Within r²SCAN, SrCa3Si4 (Pmm2) is found to have a cell volume of 197.5 Å³ and a number of formula units Z of 1.
Within LDA, hexagonal Rb$_{4}$Na$_{2}$PAs (P$\bar{6}$m2) is found to have a volume of the unit cell of 255.0 Å³ and a number of atoms in the cell of 8.
Within r²SCAN, La6LuY2Ir (Cmcm) is found to have a volume of the conventional unit cell (40 atoms) of 1371 Å³.
tetragonal GeS$_{4}$ (I4$_{1}$/amd) was studied in r2SCAN+rVV10, where its conventional cell volume equals 533.0 Å³ and its number of formula units Z equals 4.
V4Ir (C2/m) was studied in MACE-MPA-0 (machine-learned potential), where its conventional cell volume (10 atoms) equals 136.6 Å³ and its volume per atom equals 13.66 Å³.
Within RPBE, tetragonal RuSn$_{2}$ (P4$_{2}$/mnm) is found to have a cell volume (Z = 2) of 149.4 Å³.
RbKSn2F6 (R3) was studied in LDA, where its unit cell volume (hexagonal axes) equals 541.5 Å³ and its number of formula units Z equals 3.
hexagonal Ru$_{2}$TiGe (P6$_{3}$/mmc) was studied in r²SCAN, where its cell volume equals 121.4 Å³, its number of formula units Z equals 2 and its volume per atom equals 15.17 Å³.